Compound	Space group	Functional	Estimated energy of the trivalent cerium 5d state below the bottom of the conduction band [eV]
monoclinic Gd₂O₅Si	-	r2SCAN+U, at the ground state's structure	0.59
Br₆Li₃Lu	C2	r2SCAN+U, at the ground state's structure	1.48